{"formula": "O9Si3SrTi", "sg": "P-6c2, #188", "xc": "r2SCAN", "vibrational entropy (50 K) [J/(mol K)]": 15, "vibrational entropy (100 K) [J/(mol K)]": 56, "vibrational entropy (200 K) [J/(mol K)]": 146, "vibrational entropy (298 K) [J/(mol K)]": 225, "vibrational entropy (600 K) [J/(mol K)]": 413, "vibrational entropy (1000 K) [J/(mol K)]": 575}
{"formula": "Ba2Bi3", "sg": "Immm, #71", "xc": "r2SCAN+rVV10", "vibrational entropy (50 K) [J/(mol K)]": 74.0, "vibrational entropy (100 K) [J/(mol K)]": 147.0, "vibrational entropy (200 K) [J/(mol K)]": 230.0, "vibrational entropy (298 K) [J/(mol K)]": 279.0, "vibrational entropy (600 K) [J/(mol K)]": 366.0, "vibrational entropy (1000 K) [J/(mol K)]": 429.5}
{"formula": "CdLu2S4 thiospinel", "xc": "r2SCAN", "vibrational entropy (50 K) [J/(mol K)]": 30.8, "vibrational entropy (100 K) [J/(mol K)]": 83.3, "vibrational entropy (200 K) [J/(mol K)]": 171.5, "vibrational entropy (298 K) [J/(mol K)]": 233.8, "vibrational entropy (600 K) [J/(mol K)]": 350.7, "vibrational entropy (1000 K) [J/(mol K)]": 438.9}
{"formula": "Ag3Se2TaTe2", "sg": "Cmm2, #35", "xc": "r2SCAN+rVV10", "vibrational entropy (50 K) [J/(mol K)]": 73.6, "vibrational entropy (100 K) [J/(mol K)]": 157.6, "vibrational entropy (200 K) [J/(mol K)]": 276.0, "vibrational entropy (298 K) [J/(mol K)]": 351.2, "vibrational entropy (600 K) [J/(mol K)]": 488.0, "vibrational entropy (1000 K) [J/(mol K)]": 589.6}
{"formula": "Ag2La2O2SeTe", "sg": "P4mm, #99", "xc": "r2SCAN", "vibrational entropy (50 K) [J/(mol K)]": 49.6, "vibrational entropy (100 K) [J/(mol K)]": 123.2, "vibrational entropy (200 K) [J/(mol K)]": 230.4, "vibrational entropy (298 K) [J/(mol K)]": 301.6, "vibrational entropy (600 K) [J/(mol K)]": 435.2, "vibrational entropy (1000 K) [J/(mol K)]": 536.0}
{"formula": "Cs2CuMnCl6", "sg": "P4/nmm", "xc": "r2SCAN+U+rVV10", "vibrational entropy (50 K) [J/(mol K)]": 61, "vibrational entropy (100 K) [J/(mol K)]": 162, "vibrational entropy (200 K) [J/(mol K)]": 307, "vibrational entropy (298 K) [J/(mol K)]": 400, "vibrational entropy (600 K) [J/(mol K)]": 571, "vibrational entropy (1000 K) [J/(mol K)]": 697}
{"formula": "Ir2Ni", "sg": "Immm, #71", "xc": "r2SCAN", "vibrational entropy (50 K) [J/(mol K)]": 6.9, "vibrational entropy (100 K) [J/(mol K)]": 30.0, "vibrational entropy (200 K) [J/(mol K)]": 70.5, "vibrational entropy (298 K) [J/(mol K)]": 98.1, "vibrational entropy (600 K) [J/(mol K)]": 148.8, "vibrational entropy (1000 K) [J/(mol K)]": 186.6}
{"formula": "In3Zr", "sg": "I4/mmm, #139", "xc": "r2SCAN", "vibrational entropy (50 K) [J/(mol K)]": 22.8, "vibrational entropy (100 K) [J/(mol K)]": 66.4, "vibrational entropy (200 K) [J/(mol K)]": 126.8, "vibrational entropy (298 K) [J/(mol K)]": 164.8, "vibrational entropy (600 K) [J/(mol K)]": 233.2, "vibrational entropy (1000 K) [J/(mol K)]": 284.0}
{"formula": "Cu2NiO4", "sg": "C2/c, #15", "xc": "r2SCAN+U", "vibrational entropy (50 K) [J/(mol K)]": 5.6, "vibrational entropy (100 K) [J/(mol K)]": 26.6, "vibrational entropy (200 K) [J/(mol K)]": 77.7, "vibrational entropy (298 K) [J/(mol K)]": 124.6, "vibrational entropy (600 K) [J/(mol K)]": 228.2, "vibrational entropy (1000 K) [J/(mol K)]": 312.9}
{"formula": "Co3MgMnO8", "sg": "C2, #5", "xc": "r2SCAN+U", "vibrational entropy (50 K) [J/(mol K)]": 5, "vibrational entropy (100 K) [J/(mol K)]": 26, "vibrational entropy (200 K) [J/(mol K)]": 95, "vibrational entropy (298 K) [J/(mol K)]": 170, "vibrational entropy (600 K) [J/(mol K)]": 352, "vibrational entropy (1000 K) [J/(mol K)]": 508}
{"formula": "cubic dipotassium hexafluoromanganate (K2MnF6)", "xc": "r2SCAN+U", "vibrational entropy (50 K) [J/(mol K)]": 33.3, "vibrational entropy (100 K) [J/(mol K)]": 90.0, "vibrational entropy (200 K) [J/(mol K)]": 184.5, "vibrational entropy (298 K) [J/(mol K)]": 253.8, "vibrational entropy (600 K) [J/(mol K)]": 396.0, "vibrational entropy (1000 K) [J/(mol K)]": 506.7}
{"formula": "eitelite C2MgNa2O6", "xc": "r2SCAN", "vibrational entropy (50 K) [J/(mol K)]": 10, "vibrational entropy (100 K) [J/(mol K)]": 47, "vibrational entropy (200 K) [J/(mol K)]": 126, "vibrational entropy (298 K) [J/(mol K)]": 191, "vibrational entropy (600 K) [J/(mol K)]": 336, "vibrational entropy (1000 K) [J/(mol K)]": 460}
{"formula": "MnPdAsO6", "sg": "C2/c", "xc": "r2SCAN+U", "vibrational entropy (50 K) [J/(mol K)]": 4.5, "vibrational entropy (100 K) [J/(mol K)]": 24.3, "vibrational entropy (200 K) [J/(mol K)]": 79.2, "vibrational entropy (298 K) [J/(mol K)]": 135.0, "vibrational entropy (600 K) [J/(mol K)]": 263.7, "vibrational entropy (1000 K) [J/(mol K)]": 371.7}
{"formula": "LaOSe2Te", "sg": "P4/nmm, #129", "xc": "r2SCAN", "vibrational entropy (50 K) [J/(mol K)]": 25.5, "vibrational entropy (100 K) [J/(mol K)]": 71.0, "vibrational entropy (200 K) [J/(mol K)]": 138.5, "vibrational entropy (298 K) [J/(mol K)]": 183.5, "vibrational entropy (600 K) [J/(mol K)]": 267.5, "vibrational entropy (1000 K) [J/(mol K)]": 330.5}
{"formula": "MgZnS2", "sg": "P-4m2", "xc": "r2SCAN", "vibrational entropy (50 K) [J/(mol K)]": 9.6, "vibrational entropy (100 K) [J/(mol K)]": 32.0, "vibrational entropy (200 K) [J/(mol K)]": 75.6, "vibrational entropy (298 K) [J/(mol K)]": 109.2, "vibrational entropy (600 K) [J/(mol K)]": 174.4, "vibrational entropy (1000 K) [J/(mol K)]": 224.4}
{"formula": "HfMn2", "sg": "P63/mmc, #194", "xc": "r2SCAN", "vibrational entropy (50 K) [J/(mol K)]": 6.9, "vibrational entropy (100 K) [J/(mol K)]": 28.5, "vibrational entropy (200 K) [J/(mol K)]": 67.8, "vibrational entropy (298 K) [J/(mol K)]": 94.8, "vibrational entropy (600 K) [J/(mol K)]": 145.2, "vibrational entropy (1000 K) [J/(mol K)]": 183.3}